First-principles data

amorphous silicon oxynitride (N/(N+O) = 0.19); r2SCAN+rVV10 (remark: a learned potential made the glass); electronic dielectric constant: 2.52; static dielectric constant: 4.77
tetragonal La2CrIr3As4 (No. 115); r²SCAN; field gradient Vzz (La): -1.34 ×10²¹ V/m²; field gradient's asymmetry (La): 0.91; quadrupole coupling size (La): 6.66 MHz; highest NQR line (La): 1.30 MHz; field gradient Vzz (Cr): -2.47 ×10²¹ V/m²; field gradient's asymmetry (Cr): 0.00